formula & symmetry & case & functional & remark & result & experiment \\
\hline
sodium magnesium titanium fluoride NaMg2TiF8 & Cmmm, #65 & - & r2SCAN+U & - & net spin moment 0.08 Bohr magnetons per atom & - \\
Y-Ni-Rh compound Y4NiRh3 & Pmmm, #47 & - & DFT (r2SCAN) & - & mean Bader charge on yttrium atoms 1.59 e; mean Bader charge on nickel atoms -1.34 e; mean Bader charge on rhodium atoms -1.67 e & - \\
titanium tantalum aluminum carbide Ti3TaAl2C2 & P3m1, #156 & (11-20) facet, 7.6 Å film & SG4 & doubtful: it includes the strain energy of another functional's geometry & surface energy σ 2.89 J m⁻² & - \\
aluminum nitride & P4_2/mnm, #136 & at 12 GPa & DFT (PBEsol) & - & lowest zone-centre optic mode frequency (negative when imaginary) 122.2 cm-1; average κL at 300 K 238.9 W m⁻¹ K⁻¹; phonon thermal conductivity perpendicular to the c-axis at 300 K 206.2 W m⁻¹ K⁻¹; c-axis phonon thermal conductivity κph at T = 300 K 304.1 W m⁻¹ K⁻¹; lattice thermal conductivity (κxx + κyy + κzz)/3 at 300 K with one isotope per element 239.2 W m⁻¹ K⁻¹ & AlN (P63mc) at ambient pressure: thermal conductivity 180 W/(m K) (substrate ceramic), thermal conductivity 170 W/(m K) (packaging material), thermal conductivity 170 W/(m K) (packaging ceramic) \\
M-Nb2O5 & I4/mmm & electrons & HSE06+SOC & - & 300 K Seebeck coefficient when doped to 1e+18 carriers per cubic centimeter -416 μV K⁻¹; 300 K Seebeck coefficient when doped to 1e+19 carriers per cubic centimeter -224 μV K⁻¹; 300 K Seebeck coefficient when doped to 1e+20 carriers per cubic centimeter -72 μV K⁻¹ & - \\
rubidium potassium gold arsenide RbKAuAs & Ama2, #40 & - & r2SCAN+rVV10 & - & E above hull 6 meV per atom; energy of cohesion 2.74 eV atom⁻¹; theoretical density 5.43 g/cm3; spin-orbit-corrected formation energy per atom -0.584 eV atom⁻¹ & - \\
(010) magnesium sulphate surface & C2/m, #12 & - & r2SCAN+rVV10 & - & surface energy σ 0.56 J m⁻² & - \\
LaZnAs & P63/mmc & - & DFT (r2SCAN) & - & calculated VBM–CBM gap 0.00 eV & - \\
OsSbO4 & P21/m & - & DFT (r2SCAN) & - & formation energy -1.17 eV atom⁻¹ & - \\
cadmium zinc telluride CdZn2Te3 & Cc, #9 & - & the study of doping limits (r2SCAN+rVV10, against HSE06's band edges) & - & n-type dopability limit below the conduction-band minimum (CBM) 0.23 eV; p-type Fermi-level pinning energy above the valence-band maximum -0.49 eV; min(n-type doping limit below CBM, p-type doping limit above VBM) -0.49 eV & - \\
amorphous Fe59B28Mo13 & - & - & DFT (r2SCAN) & a learned potential made the glass; this method failed its lab check & κL(300 K) 0.81 W m⁻¹ K⁻¹ & - \\
La2N3NbO3Ti & R3, #146 & - & r2SCANh & - & formation energy -2.58 eV atom⁻¹ & - \\